First-principles data

formula, symmetry, case, theory, remark, result, experiment
GdFeO3-type YTiO₃, -, -, optB86b-vdW, -, Ti spin moment 0.62 μ_B, "ordered moment 0.77 μB (powder, for Ti, low temperature, neutron diffraction)"
Ag4Al5, P-1, -, r²SCAN, -, formation energy per atom 0.00 eV/atom, -
Zr₉Ta₄Pt, P6₃/mmc, -, r²SCAN, -, Zr 4d partial density of states at the Fermi level per eV per Zr atom 1.04; Ta 5d partial density of states at the Fermi level per eV per Ta atom 0.93; Pt 5d partial density of states at the Fermi level per eV per Pt atom 0.30, -
Ba₂EuReO₆, Fm3̄m, -, r²SCAN, -, real part ε1 of the complex permittivity for 633 nm light 3.0; ε2 at 633 nm 0.04, -
CdZn₃Te₄, P4̄3m, -, r²SCAN, -, temperature derivative of the energy gap at 300 K -0.38 meV/K; zero-point renormalization of the band gap -52 meV; total bandgap shift (zero-point + thermal) at 300 K -138 meV; change in band gap from 0 to 300 K -86 meV; ⟨ε∞⟩ 7.80, -
Ir₂SnSi₂, I4/mmm, -, r²SCAN, -, product of resistivity and electron mean free path along the least favourable axis 24.7 ×10⁻¹⁶ Ω m², -
HfRuAl, Cmcm, -, r²SCAN, -, reflectance (λ = 450 nm) 47 %; reflectance (λ = 550 nm) 47 %; reflectance (λ = 633 nm) 46 %; reflectance (λ = 650 nm) 47 %, -
Ca₇IrN₆, Ibam, -, r²SCAN shifted to the HSE06 gap, -, calculated excess of the optical onset over the energy gap 0.02 eV; direct absorption edge (α = 10 μm⁻¹) 1.30 eV; coefficient of direct absorption for 589 nm light 9.8 per μm; ideal PCE at 0.5 μm absorber thickness (direct transitions only) 32.1 %, -
CrB-type VB, Cmcm, -0.8% uniaxial strain along [010], r²SCAN, without LO-TO splitting, highest optical phonon frequency at Γ 791 cm^-1, -
CoGa2, I4/mmm, -, r²SCAN, -, volume-normalised absorption cross-section of a small spherical particle in water over 400–700 nm 17 μm²/μm³; volume-normalised absorption cross-section of a small spherical particle in water over 700–1350 nm 5.3 μm²/μm³, -
WPt2Ge3, Pmc21, -, r²SCAN, -, real part ε1 of the complex permittivity for 633 nm light 12; ε2 at 633 nm 21, -
GdB₂ on an AlGaAs₂(001) substrate, -, -, r²SCAN with HSE06 band edges, this method failed its lab check; 4f levels left out, barrier height ΦBn 1.18 eV; barrier height ΦBp 0.56 eV, -
cordierite (Mg₂Al₄Si₅O₁₈), -, "neutral vacant Al site, Wyckoff site 8k, x = 0.25, y = 0.25, z = 0.25, aluminum-rich growth", r²SCAN, -, defect formation enthalpy ΔHf 13.32 eV, -
Mg₃TeO₆, R3, -, r²SCAN, -, maximum longitudinal piezoelectric stress coefficient 0.46 C m⁻²; maximum longitudinal piezoelectric strain coefficient 2.0 pC/N; max. shear d coefficient 3.8 pC/N; magnitude of dh 1.1 pC/N; largest longitudinal open-circuit electric field per unit uniaxial stress 24.1 mV m/N; largest squared thickness coupling factor 0.9 %, -
BaAu2GeSe2S2, C2, -, r²SCAN and r²SCAN+rVV10, -, low-frequency dielectric constant 12.2, -
C₉H₁₂OS₅, P1̄, -, r²SCAN+rVV10, -, carbon 2p occupation number per atom 2.8; VBM-referenced center of mass of the occupied C 2p partial DOS -5.64 eV; hydrogen 1s occupation number per atom 0.7; VBM-referenced center of mass of the occupied H 1s partial DOS -5.73 eV; oxygen 2p occupation number per atom 4.4; VBM-referenced center of mass of the occupied O 2p partial DOS -3.94 eV, -